DFT results

β-As2Te3 was studied in r2SCAN+rVV10, where its crystallographic density Dx equals 6.24 g/cm3, its signed distance to the hull of all other phases (positive above) equals 17 meV atom⁻¹ and its E_coh per atom equals 2.72 eV/atom. Experiment gives As2Te3 (C2/m) a cohesive energy of 2.64 eV per atom (heats of formation). Experiment gives As2Te3 (monoclinic, C2/m) a density of 6.25 g/cm³.
Within r2SCAN+rVV10, amorphous Hf0.52Y0.27Si0.21O1.865 (remark: a learned potential made the glass) is found to have a dens. of 7.003 g/cm3, an E of 120.033 GPa, an average cation coordination number of 6.019, an average bond length of 2.106 angstrom and a ΔE_form of -3.615 eV/atom.